DFT results

Formula & Symmetry & Theory & Result \\
\hline
Cs2Pd3Se4 & Fmmm & MACE-MPA-0 (machine-learned potential) & conventional cell volume (Z = 4) 1085 Å³ \\
HoNiSi2 & Cmcm, orthorhombic & r²SCAN & cell volume V 254.2 Å³; number of atoms in the cell 16 \\
UWB2 & Pnma, orthorhombic & r²SCAN & unit cell volume 207.8 Å³; number of formula units Z 4 \\
Hf5Ge3 & I4/mcm, tetragonal & r²SCAN & unit cell volume 603.2 Å³; number of atoms in the cell 32 \\
Nb6Mn6GeSi5 & P-62m, hexagonal & r²SCAN & volume of the conventional unit cell 261.9 Å³; number of formula units Z 1 \\
NbCo4Ni3Si4 & Pm & PBEsol & cell volume V 134.7 Å³; number of formula units Z 1; volume per atom 11.22 Å³ \\
K17CuC18O18N18 & C2, monoclinic & r²SCAN & conventional cell volume 2039 Å³; number of formula units Z 2 \\
NaAlPH & P3m1, trigonal & r²SCAN & unit cell volume (Z = 1) 70.16 Å³ \\
copper indium ditelluride & R-3m, rhombohedral & PBE & unit-cell volume (hexagonal axes, Z = 3) 308.9 Å³; volume per atom 25.74 Å³ \\
zircon terbium orthovanadate & - & PBE & cell volume (Z = 4) 330.5 Å³; volume per atom 13.77 Å³ \\
Y2Zr2N3 & C2/m & r²SCAN & unit cell volume 428.1 Å³; number of formula units Z 4 \\
hauerite (manganese disulphide) & - & PET-OMATPES (a learned potential that was trained on r2SCAN), at its own relaxed structure and not DFT's & cell volume 228.5 Å³; number of atoms in the cell 12 \\
BaIn2P2 & R-3m, rhombohedral & PBEsol & unit cell volume (hexagonal axes) 409.5 Å³; number of atoms in the cell 15 \\
Cs2SnO2F2 & I4/mmm, tetragonal & r2SCAN+rVV10 & unit cell volume 255.8 Å³; number of atoms in the cell 14 \\
Fe2Rh3Cu & P-3m1, trigonal & r²SCAN & unit cell volume (12 atoms) 157.9 Å³ \\
HfW & Cmmm, orthorhombic & PBE & volume of the conventional unit cell (Z = 2) 73.55 Å³ \\
InAsTe3 & R3m & r2SCAN+rVV10 & unit cell volume (hexagonal axes) 447.8 Å³; number of formula units Z 3; volume per atom 29.85 Å³ \\
TiV2Sn & Ama2, orthorhombic & SevenNet-0 (machine-learned potential) & unit cell volume (Z = 4) 256.8 Å³ \\
CsK2CoO4 & I-42m, tetragonal & r2SCAN+U & cell volume (16 atoms) 311.5 Å³ \\
SrWON2 & Pmc21, orthorhombic & r²SCAN & unit cell volume 129.7 Å³; number of formula units Z 2 \\
Ag2BeGeTe4 & I-4, tetragonal & r2SCAN+rVV10 & cell volume V 451.4 Å³; number of formula units Z 2; volume per atom 28.21 Å³ \\
Cs4Cu3O4 & I4/mmm, tetragonal & r2SCAN+rVV10 & unit cell volume (22 atoms) 530.0 Å³ \\
K2ZnTe2 & Ibam, orthorhombic & r²SCAN & cell volume V (20 atoms) 714.0 Å³ \\
Cd3S2Se & P3m1 & PBE & conventional cell volume (12 atoms) 325.0 Å³ \\
Sc4AsN3 & Cm & r²SCAN & cell volume V (16 atoms) 274.4 Å³ \\
Fe2NiAuN & P4/mmm, tetragonal & r²SCAN & unit cell volume (Z = 1) 58.45 Å³ \\
carborundum & C2/m, monoclinic & PET-OMat-S (machine-learned potential) & volume of the conventional unit cell 175.0 Å³; number of atoms in the cell 16 \\
KRb3Mg4Bi4 & I4mm & SCAN & volume of the unit cell 848.8 Å³; number of formula units Z 2 \\
LaPdAs & P63/mmc, hexagonal & r²SCAN & unit cell volume 134.6 Å³; number of formula units Z 2; volume per atom 22.44 Å³ \\
Ca3Zr4V(AsO4)8 & Fmm2, orthorhombic & B3LYP & cell volume (Z = 4) 2398 Å³; volume per atom 12.49 Å³ \\
CsRbF2 & R-3m, rhombohedral & r2SCAN+D3(BJ) & volume of the conventional unit cell (hexagonal axes) 292.4 Å³; number of formula units Z 3; volume per atom 24.37 Å³ \\
Rb2PdH4 & I4/mmm, tetragonal & HISS & volume of the conventional unit cell 299.5 Å³; number of formula units Z 2 \\